Simulation summary

Zr6RuTe2 (P-62m) by r2SCAN meta-GGA -> superconducting pairing gap 0.31 meV, relative width of the superconducting gap distribution 90 %, London penetration depth λ_L 71 nm, superconducting coherence length 170 nm, γ (with electron-phonon mass enhancement) 22 mJ/(K² mol of formula units), N(E_F) for both spins 0.65 per eV per atom